According to DFT (r2SCAN), Pt$_{5}$B$_{2}$ (C2/c) has an energy above the hull (EAH) of 72 meV per atom, a cohesion energy of 6.01 eV/atom, a DOS at E$_{F}$ of 0.31 per eV per atom, a Sommerfeld parameter γ from the bare DOS at E$_{F}$ of 5.11 mJ/(mol K²), a density ρ of 18.25 g/cc and a ΔE$_{f}$ with SOC of -0.152 eV/atom. At the DFT (r2SCAN) level, NbCo2Pd (P4/mmm) shows an energy above the hull (EAH) of 117 meV per atom, a cohesion energy of 5.07 eV/atom, a DOS at E$_{F}$ of 0.30 per eV per atom, a Sommerfeld parameter γ from the bare DOS at E$_{F}$ of 2.80 mJ/(mol K²) and a density ρ of 10.09 g/cc. According to DFT (r2SCAN), Pd$_{3}$YSb$_{2}$ (C2/m) has an energy above the hull (EAH) of 62 meV per atom, a cohesion energy of 4.37 eV/atom, a DOS at E$_{F}$ of 0.35 per eV per atom, a Sommerfeld parameter γ from the bare DOS at E$_{F}$ of 4.92 mJ/(mol K²), a density ρ of 8.88 g/cc and a ΔE$_{f}$ with SOC of -0.777 eV/atom. According to DFT (r2SCAN), BaAu2Al (Pnma) has an energy above the hull (EAH) of 2 meV per atom, a cohesion energy of 3.85 eV/atom, a DOS at E$_{F}$ of 0.44 per eV per atom, a Sommerfeld parameter γ from the bare DOS at E$_{F}$ of 4.16 mJ/(mol K²), a density ρ of 9.28 g/cc and a ΔE$_{f}$ with SOC of -0.750 eV/atom. According to DFT (r2SCAN), Ga$_{2}$CoLa$_{4}$ (P2$_{1}$/m) has an energy above the hull (EAH) of 79 meV per atom, a cohesion energy of 4.09 eV/atom, a DOS at E$_{F}$ of 0.64 per eV per atom, a Sommerfeld parameter γ from the bare DOS at E$_{F}$ of 10.57 mJ/(mol K²) and a density ρ of 6.48 g/cc. At the DFT (r2SCAN) level, RhNiLa$_{2}$ (Amm2) shows an energy above the hull (EAH) of 12 meV per atom, a cohesion energy of 5.02 eV/atom, a DOS at E$_{F}$ of 0.58 per eV per atom, a Sommerfeld parameter γ from the bare DOS at E$_{F}$ of 5.48 mJ/(mol K²) and a density ρ of 7.86 g/cc. According to DFT (r2SCAN), ZnCoY$_{6}$ (I4/mmm) has an energy above the hull (EAH) of 54 meV per atom, a cohesion energy of 3.94 eV/atom, a DOS at E$_{F}$ of 0.86 per eV per atom, a Sommerfeld parameter γ from the bare DOS at E$_{F}$ of 16.32 mJ/(mol K²) and a density ρ of 4.94 g/cc. At the DFT (r2SCAN) level, Y$_{6}$As$_{3}$PSe$_{2}$ (C2/m) shows an energy above the hull (EAH) of 9 meV per atom, a cohesion energy of 5.44 eV/atom, a DOS at E$_{F}$ of 0.27 per eV per atom, a Sommerfeld parameter γ from the bare DOS at E$_{F}$ of 7.6 mJ/(mol K²) and a density ρ of 5.43 g/cc. According to DFT (r2SCAN), CuRhCa$_{3}$ (Pmmn) has an energy above the hull (EAH) of 48 meV per atom, a cohesion energy of 3.34 eV/atom, a DOS at E$_{F}$ of 0.43 per eV per atom, a Sommerfeld parameter γ from the bare DOS at E$_{F}$ of 5.05 mJ/(mol K²) and a density ρ of 3.78 g/cc. According to DFT (r2SCAN), Pd$_{6}$NaSi$_{4}$ (P$\bar{6}$m2) has an energy above the hull (EAH) of 23 meV per atom, a cohesion energy of 4.63 eV/atom, a DOS at E$_{F}$ of 0.27 per eV per atom, a Sommerfeld parameter γ from the bare DOS at E$_{F}$ of 6.9 mJ/(mol K²) and a density ρ of 7.73 g/cc. According to DFT (r2SCAN), ScZrB4 (P6/mmm) has an energy above the hull (EAH) of 8 meV per atom, a cohesion energy of 6.73 eV/atom, a DOS at E$_{F}$ of 0.24 per eV per atom, a Sommerfeld parameter γ from the bare DOS at E$_{F}$ of 3.30 mJ/(mol K²) and a density ρ of 4.88 g/cc. At the DFT (r2SCAN) level, ScYB$_{12}$ (P4/mmm) shows an energy above the hull (EAH) of 82 meV per atom, a cohesion energy of 6.25 eV/atom, a DOS at E$_{F}$ of 0.15 per eV per atom, a Sommerfeld parameter γ from the bare DOS at E$_{F}$ of 4.9 mJ/(mol K²) and a density ρ of 3.23 g/cc. At the DFT (r2SCAN) level, Ru$_{5}$Nb$_{2}$MgB$_{2}$ (P4/mbm) shows an energy above the hull (EAH) of 20 meV per atom, a cohesion energy of 6.25 eV/atom, a DOS at E$_{F}$ of 0.54 per eV per atom, a Sommerfeld parameter γ from the bare DOS at E$_{F}$ of 12.7 mJ/(mol K²) and a density ρ of 9.42 g/cc. According to DFT (r2SCAN), Pd$_{9}$HfTe$_{2}$ (P4/mmm) has an energy above the hull (EAH) of 77 meV per atom, a cohesion energy of 4.40 eV/atom, a DOS at E$_{F}$ of 0.57 per eV per atom, a Sommerfeld parameter γ from the bare DOS at E$_{F}$ of 16.0 mJ/(mol K²), a density ρ of 11.62 g/cc and a ΔE$_{f}$ with SOC of -0.408 eV/atom. At the DFT (r2SCAN) level, Zn$_{5}$Ag$_{2}$Ba (Immm) shows an energy above the hull (EAH) of 127 meV per atom, a cohesion energy of 1.99 eV/atom, a DOS at E$_{F}$ of 0.47 per eV per atom, a Sommerfeld parameter γ from the bare DOS at E$_{F}$ of 8.80 mJ/(mol K²) and a density ρ of 6.98 g/cc. At the DFT (r2SCAN) level, Pt$_{2}$VTi (P4/mmm) shows an energy above the hull (EAH) of 0.0 meV per atom, a cohesion energy of 6.03 eV/atom, a DOS at E$_{F}$ of 0.51 per eV per atom, a Sommerfeld parameter γ from the bare DOS at E$_{F}$ of 4.80 mJ/(mol K²), a density ρ of 13.66 g/cc and a ΔE$_{f}$ with SOC of -0.842 eV/atom.